First-principles data

At the r²SCAN+rVV10 level, cubic Ga$_{4}$SbAs$_{3}$ (P$\bar{4}$3m) shows a magnetic moment of 0.00 μB per formula unit.
According to r²SCAN, tetragonal Gd$_{3}$Mg$_{2}$Si$_{3}$O$_{11}$N (I$\bar{4}$) (remark: the magnetic order is undecided) has a magnetic moment of 0.00 μB per formula unit.